Calculated properties

- Zn2SiO5 (space group Imm2): DFT-r2SCAN conventional cell volume 434.2 Å³, number of atoms in the cell 32
- Rh2WMo3Ti6 (space group #107): SG4 unit cell volume (24 atoms) 361.3 Å³
- AlCuAsCl (space group #160): PBE+D3(BJ) cell volume (hexagonal axes) 207.4 Å³, number of formula units Z 3, volume per atom 17.28 Å³
- thallium nickelate (TlNiO3) (space group #62): PBE+U volume of the conventional unit cell 225.8 Å³, number of atoms in the cell 20, volume per atom 11.29 Å³
- Hf4Nb4Ni3Pd (space group I4mm): DFT-r2SCAN cell volume V (Z = 2) 409.7 Å³, volume per atom 17.07 Å³
- monoclinic ferric sulphate: r²SCAN+U unit-cell volume 835.0 Å³, number of formula units Z 4
- W3TiSi2 (space group #178): DFT-r2SCAN volume of the conventional unit cell 523.4 Å³, number of atoms in the cell 36, volume per atom 14.54 Å³
- CoRhMnTi (space group #216): MACE-MPA-0 (machine-learned potential) unit-cell volume (16 atoms) 220.4 Å³